Compound	Theory	Conventional cell volume [Å³]	Number of atoms in the cell
perovskite CaNbO₃	GGA-PBEsol	241.3	20